Calculated properties

Calculations on WMgSrBaO₆ (F4̄3m) with r2SCAN yield a net magnetization of 0.00 μ_B/atom.
Calculations on AuPdRbCl₄ (P1̄) with r2SCAN+rVV10 yield a net magnetization of 0.00 μ_B/atom.
Calculations on CuCaO₂ (Amm2) with rev-vdW-DF2 yield a net magnetization of 0.00 μ_B/atom.
With r2SCAN, we obtain for Ba₃Na₄N (P6₃/m) a net magnetization of 0.00 μ_B/atom.
With r2SCAN, we obtain for Au₂MgP₄ (I4₁/a) a net magnetization of 0.00 μ_B/atom.
Calculations on InKH₃ (Pm3̄m) with PBEsol yield a net magnetization of 0.00 μ_B/atom.
With r2SCAN, we obtain for Mn3MoN4 (P-43m) a net magnetization of 0.00 μ_B/atom.
Calculations on MnCa₂Te₃ (P3̄m1) with r2SCAN yield a net magnetization of 0.00 μ_B/atom.
With r2SCANh, we obtain for KLiSiF6 (P312) a net magnetization of 0.00 μ_B/atom.
Calculations on Ba3CaMn3O9 (P-6m2) with PBE+U yield a net magnetization of 0.00 μ_B/atom.
With r2SCAN, we obtain for Li₃SbO₄ (lithium orthoantimonate) (Cmcm) a net magnetization of 0.00 μ_B/atom.
With r2SCAN+U, we obtain for KCaMnO4 (Fdd2) (remark: the magnetic order is undecided) a net magnetization of 0.29 μ_B/atom.
Calculations on BiSeBr (bismuth selenobromide) (P3m1) with r2SCAN+rVV10 yield a net magnetization of 0.00 μ_B/atom.
With r2SCAN+rVV10, we obtain for Pd₂Rb₅Cl₉ (I4/mmm) a net magnetization of 0.00 μ_B/atom.
Calculations on CrThH₈ (Amm2) with r2SCAN yield a net magnetization of 0.19 μ_B/atom.
Calculations on Rb4CdBr6 (R-3c) with r2SCAN+rVV10 yield a net magnetization of 0.00 μ_B/atom.